Task: estimate the r²SCAN+U shifted to the HSE06 gap result for tetragonal KCeTiO4 [P4/nmm, #129].
Answer: real part of the refractive index at 589 nm with the electric field perpendicular to c 2.05 and refractive index at 589 nm for light polarized along c 2.08

Q: What does r²SCAN shifted to the HSE06 gap give for monoclinic SrBiCuOSe2 [P21/m, #11]?
A: The index of refraction at 589 nm for light polarized 42° from the c-axis is 2.59, the refractive index n along [010] at λ = 589 nm is 3.71 and the index of refraction at 589 nm along a principal axis tilted 18° from a is 3.94.

Q: What does r²SCAN shifted to the HSE06 gap give for trigonal CaZn2P2 [P-3m1, #164]?
A: The real part of the refractive index at 589 nm with the electric field perpendicular to c is 3.37 and the refractive index at 589 nm for light polarized along c is 3.39.

Q: What does r²SCAN+rVV10 shifted to the HSE06 gap give for triclinic C11H10ClCuN3O2 [P-1, #2]?
A: The index of refraction at 589 nm along a principal axis tilted 26° from a is 1.56, the index of refraction at 589 nm for light polarized 50° from the c-axis is 1.91 and the index of refraction at 589 nm for light polarized 40° from the c-axis is 2.06.

Task: estimate the r²SCAN shifted to the HSE06 gap result for monoclinic RaTeO3 [P21/m, #11].
Answer: index of refraction at 589 nm for light polarized 12° from the c-axis 1.87, refractive index n along [010] at λ = 589 nm 1.99 and index of refraction at 589 nm along a principal axis tilted 28° from a 2.01

Q: What does r²SCAN+rVV10 shifted to the HSE06 gap give for triclinic WSe6AtCl6 [P-1, #2]?
A: The index of refraction at 589 nm for light polarized 41° from the c-axis is 2.80, the refractive index at 589 nm for light polarized at 43° to b is 2.99 and the index of refraction at 589 nm along a principal axis tilted 18° from a is 3.28.

Task: estimate the r²SCAN shifted to the HSE06 gap result for rhombohedral CuNbO3 [R-3, #148].
Answer: real part of the refractive index at 589 nm with the electric field perpendicular to c 3.34 and refractive index at 589 nm for light polarized along c 3.06

Q: What does r²SCAN shifted to the HSE06 gap give for afwillite (Ca3Si2O6(OH)2·2H2O)?
A: The index of refraction at 589 nm along a principal axis tilted 26° from a is 1.62, the refractive index n along [010] at λ = 589 nm is 1.63 and the index of refraction at 589 nm for light polarized 11° from the c-axis is 1.64.
As measured, it has a refractive index of 1.62 (afwillite, powder, mean index).

Task: estimate the r²SCAN+rVV10 shifted to the HSE06 gap result for rhombohedral K3Pm3NpS8 [R-3m, #166].
Answer: real part of the refractive index at 589 nm with the electric field perpendicular to c 2.17 and refractive index at 589 nm for light polarized along c 2.01

Task: estimate the r²SCAN shifted to the HSE06 gap result for O3-NaScO2.
Answer: real part of the refractive index at 589 nm with the electric field perpendicular to c 1.90 and refractive index at 589 nm for light polarized along c 1.79

Q: What does r²SCAN+rVV10 shifted to the HSE06 gap give for C24H20Cl2CuN4O4 [P-1]?
A: The refractive index at 589 nm for light polarized at 41° to b is 1.59, the index of refraction at 589 nm along a principal axis tilted 53° from a is 2.09 and the index of refraction at 589 nm for light polarized 34° from the c-axis is 2.25.

Task: estimate the r²SCAN shifted to the HSE06 gap result for triclinic BaGaB4O8(OH)·H2O [P-1, #2].
Answer: index of refraction at 589 nm for light polarized 41° from the c-axis 1.58, index of refraction at 589 nm along a principal axis tilted 22° from a 1.61 and refractive index at 589 nm for light polarized at 35° to b 1.65

Q: What does r²SCAN shifted to the HSE06 gap + spin-orbit coupling give for monoclinic CaYbI4 [C2/m, #12]?
A: The RI (589 nm, ⊥ bc plane) is 1.91, the refractive index n along [010] at λ = 589 nm is 2.06 and the refractive index at 589 nm for light polarized along c is 2.06.

Q: What does r²SCAN+U shifted to the HSE06 gap give for Ba8Fe8O21 [P1]?
A: The index of refraction at 589 nm along a principal axis tilted 39° from a is 2.38, the index of refraction at 589 nm for light polarized 40° from the c-axis is 2.90 and the refractive index at 589 nm for light polarized at 14° to b is 3.33.

Task: estimate the r²SCAN shifted to the HSE06 gap result for orthorhombic Ba2YCu3O6F [Pmmm, #47].
Answer: refractive index along the a axis at 589 nm 2.49, refractive index n along [010] at λ = 589 nm 2.90 and refractive index at 589 nm for light polarized along c 2.29

Task: estimate the r²SCAN shifted to the HSE06 gap result for monoclinic Na3Sc2SbS6 [C2/m, #12].
Answer: n(589 nm, E ⊥ ab) 2.50, refractive index along the a axis at 589 nm 2.91 and refractive index n along [010] at λ = 589 nm 2.92

Task: estimate the r²SCAN shifted to the HSE06 gap result for Ba3P3O10Cl [Pca21].
Answer: refractive index along the a axis at 589 nm 1.66, refractive index n along [010] at λ = 589 nm 1.68 and refractive index at 589 nm for light polarized along c 1.66

Q: What does r²SCAN+rVV10 shifted to the HSE06 gap give for monoclinic Al2TeSCl2 [Cm, #8]?
A: The index of refraction at 589 nm for light polarized 8° from the c-axis is 2.02, the index of refraction at 589 nm approximately perpendicular to the bc-plane is 2.08 and the refractive index n along [010] at λ = 589 nm is 2.20.

Task: estimate the r²SCAN+rVV10 shifted to the HSE06 gap result for monoclinic Na2NdYSe4 [P2/m, #10].
Answer: n(589 nm, E ⊥ ab) 2.43, refractive index n along [010] at λ = 589 nm 2.61 and refractive index along the a axis at 589 nm 2.61

Q: What does r²SCAN+rVV10 shifted to the HSE06 gap give for monoclinic KNa2InCl4 [P2/m, #10]?
A: The refractive index along the a axis at 589 nm is 1.84, the refractive index n along [010] at λ = 589 nm is 1.85 and the n(589 nm, E ⊥ ab) is 1.85.

Task: estimate the r²SCAN+rVV10 shifted to the HSE06 gap result for Cs2La2ZrSe6 [C2/m].
Answer: n(589 nm, E ⊥ ab) 2.36, refractive index along the a axis at 589 nm 2.61 and refractive index n along [010] at λ = 589 nm 2.63

Q: What does r²SCAN+rVV10 shifted to the HSE06 gap give for monoclinic K2SiS4 [C2/m, #12]?
A: The refractive index n along [010] at λ = 589 nm is 1.94, the index of refraction at 589 nm for light polarized 11° from the c-axis is 1.97 and the index of refraction at 589 nm along a principal axis tilted 22° from a is 2.28.

Q: What does r²SCAN shifted to the HSE06 gap give for orthorhombic LiAcCd2O4 [Cmcm, #63]?
A: The refractive index along the a axis at 589 nm is 2.19, the refractive index n along [010] at λ = 589 nm is 2.12 and the refractive index at 589 nm for light polarized along c is 2.14.

Task: estimate the r²SCAN shifted to the HSE06 gap result for YBiO3 [C2/m].
Answer: index of refraction at 589 nm for light polarized 5° from the c-axis 2.21, refractive index n along [010] at λ = 589 nm 2.25 and index of refraction at 589 nm approximately perpendicular to the bc-plane 2.25

Task: estimate the r²SCAN shifted to the HSE06 gap result for hexagonal K3Nb3O6(BO3)2 [P-62m, #189].
Answer: real part of the refractive index at 589 nm with the electric field perpendicular to c 2.06 and refractive index at 589 nm for light polarized along c 2.12

Task: estimate the r²SCAN+rVV10 shifted to the HSE06 gap result for triclinic VSbF10 [P-1, #2].
Answer: refractive index at 589 nm for light polarized at 38° to b 1.54, index of refraction at 589 nm along a principal axis tilted 3° from a 1.58 and index of refraction at 589 nm for light polarized 42° from the c-axis 1.63

Task: estimate the r²SCAN shifted to the HSE06 gap + spin-orbit coupling result for orthorhombic BaBi(SeO3)2Cl [Cmc21, #36].
Answer: refractive index along the a axis at 589 nm 2.13, refractive index n along [010] at λ = 589 nm 2.06 and refractive index at 589 nm for light polarized along c 2.05

Q: What does r²SCAN+rVV10 shifted to the HSE06 gap give for monoclinic Ba2Ag2SeS2 [C2/m, #12]?
A: The index of refraction at 589 nm for light polarized 53° from the c-axis is 2.62, the index of refraction at 589 nm along a principal axis tilted 36° from a is 2.81 and the refractive index n along [010] at λ = 589 nm is 2.82.

Q: What does r²SCAN shifted to the HSE06 gap give for tetragonal ordered Rb0.25K0.25Na0.5Li3SiO4 [I4/m, #87]?
A: The real part of the refractive index at 589 nm with the electric field perpendicular to c is 1.60 and the refractive index at 589 nm for light polarized along c is 1.59.

Task: estimate the r²SCAN+rVV10 shifted to the HSE06 gap result for Na7O2I3 [Cmmm].
Answer: refractive index along the a axis at 589 nm 1.84, refractive index n along [010] at λ = 589 nm 1.84 and refractive index at 589 nm for light polarized along c 1.85

Task: estimate the r²SCAN shifted to the HSE06 gap result for orthorhombic AlSbO4 (aluminium antimonate) [Cmmm, #65].
Answer: refractive index along the a axis at 589 nm 1.91, refractive index n along [010] at λ = 589 nm 1.84 and refractive index at 589 nm for light polarized along c 1.92

Q: What does r²SCAN+U shifted to the HSE06 gap give for CaFeSbO5 [C2/c]?
A: The index of refraction at 589 nm for light polarized 27° from the c-axis is 1.90, the index of refraction at 589 nm along a principal axis tilted 51° from a is 1.94 and the refractive index n along [010] at λ = 589 nm is 1.99.